formula, space group, system, method, remark, result
zinc-blende Ge0.5Si0.5, -, Si-site Ni, r²SCAN with HSE06 band edges, further charges may be stable, "PL FWHM (300 K, hole capture, initial charge -1) 0.20 eV"
As2Se3, P-1, "Sn on As's site, site 2i at 0.06 0.13 0.16", r²SCAN+rVV10 with HSE06 band edges, -, FWHM at 300 K of the luminescence from electron capture by a centre of charge 0 0.22 eV
strontium scandium aluminum oxide (Sr6Sc2Al4O15), "C2, no. 5", Sc-site Mg, r²SCAN with HSE06 band edges, -, FWHM at 300 K of the luminescence from electron capture by a centre of charge 0 0.73 eV
NdGa3(BO3)4, "R32, no. 155", "O-site N, Wyckoff 9e, x = 0.59, y = 0, z = 0.5", r²SCAN with HSE06 band edges, further charges may be stable, FWHM at 300 K of the luminescence from electron capture by a centre of charge 0 0.83 eV